Computed values

| crystal | space group | system | functional | result |
|---|---|---|---|---|
| NaGaCl₂F₂ | Cmcm | - | DFT-r2SCAN | nearest neighbours (Ga–F) 1.80 Å; nearest neighbours (Ga–Cl) 2.16 Å; nearest neighbours (Na–F) 2.31 Å |
| TiV₂Co₉ | P4/mmm | - | DFT-r2SCAN | plasma frequency 3.85 eV; rms Fermi velocity 2.85 ×10⁵ m/s; resistivity times mean free path 11.2 ×10⁻¹⁶ Ω m²; lowest plasma frequency 3.33 eV; highest plasma frequency 4.09 eV; resistivity times mean free path along best axis 9.66 ×10⁻¹⁶ Ω m² |
| Li₂PbSnS₂Se₂ | P2 | +1.5% equibiaxial strain in (001) | PET-OMat-S (machine-learned potential) | volume 24.6 Å³/atom |
| LiSr₂YTe₄ | P2/m | - | r²SCAN shifted to the HSE06 gap with spin–orbit coupling | refractive index at long wavelengths 2.54; electronic permittivity 6.48; refractive index at 589 nm 2.85; birefringence at long wavelengths 0.079; birefringence at 589 nm 0.135; onset of direct absorption at 1 per μm 2.43 eV |
| Ca10(AsO4)6Se | P-3 | - | DFT-r2SCAN | electron mass (in the ab plane) 0.46 m_e; electron mass (along c) 0.48 m_e |
| Li₂Sr₄Al₂Ta₂ON₈ | P2₁/c | - | DFT-r2SCAN | computed least direct gap with spin-orbit coupling 3.35 eV |
| KTl2S2 | R-3m | - | r²SCAN+rVV10 | states at Fermi level with spin-orbit coupling 0.26 per eV per atom |
| Sn3GeS2Se6 | P3m1 | +1.2% uniaxial strain along [1-100] | r²SCAN+D3(BJ) | lattice constant c 24.44 Å; density 5.407 g/cm³; mean distance to the nearest neighbour 2.630 Å; shortest distance from Sn to its first shell of neighbours 2.593 Å; longest distance from Sn to its first shell of neighbours 2.700 Å; mean transverse strain -0.334 % |
| Ca₃WO₆ (tricalcium tungstate) | P2₁/c | 300 K | DFT-r2SCAN | cubic forces at classical thermal displacements percent of harmonic 16; four phonon percent of heat carrying phonons scattering 18; tunnelling percent of conductivity 25 |
| ScSbTe3 | R3m | temperature: 300 | r²SCAN+rVV10 | lattice thermal conductivity in its best direction at 300 K by the Boltzmann equation in r2SCAN 3.51 W/(m K); mean lattice thermal conductivity with one isotope of each element at 300 K by the Boltzmann equation in r2SCAN 2.81 W/(m K); share of the heat-carrying phonons' scattering that is by four-phonon collisions at 300 K by the Boltzmann equation in r2SCAN 8.3 %; free path beyond which half of the heat is carried at 300 K by the Boltzmann equation in r2SCAN 28.6 nm; lattice thermal conductivity along a at 300 K by the Boltzmann equation in r2SCAN 3.51 W/(m K); lattice thermal conductivity along b at 300 K by the Boltzmann equation in r2SCAN 3.51 W/(m K) |
| Ca₂BiIrO₆ | R-3 | - | DFT-r2SCAN | elastic constant (C11) 242 GPa; elastic constant (C12) 117 GPa; elastic constant (C13) 80.0 GPa; elastic constant (C33) 157 GPa; elastic constant (C44) 44.4 GPa; elastic constant (C14) -13.6 GPa |
| Ag(001) on Li3PO4(110) (lithiophosphate structure) | - | - | r²SCAN+rVV10 | spacing 2.43 Å |
| Y₂PtB₁₀ | Pbam | - | DFT-r2SCAN | electrons per atom (filled shells, Y 4d) 1.7; band centre from the Fermi level (filled shells, Y 4d) -4.24 eV; electrons per atom (filled shells, Pt 5d) 8.5; band centre from the Fermi level (filled shells, Pt 5d) -5.16 eV; electrons per atom (filled shells, B 2p) 2.5; band centre from the Fermi level (filled shells, B 2p) -5.59 eV |
| C₇H₇N₅S | C2/c | - | r²SCAN+rVV10 | energy above hull 242 meV/atom; cohesive energy 4.82 eV/atom; density 1.59 g/cm³ |
| Ra₂ThO₄ | Pbam | - | DFT-r2SCAN | field gradient Vzz (Ra) -30.1 ×10²¹ V/m²; field gradient's asymmetry (Ra) 0.07; field gradient Vzz (Th) 54.1 ×10²¹ V/m²; field gradient's asymmetry (Th) 0.04; quadrupole coupling size (Th) 4065 MHz; highest NQR line (Th) 1219 MHz |
| SrCuSn₄ | P2₁/m | - | DFT-r2SCAN | computed band gap 0.00 eV |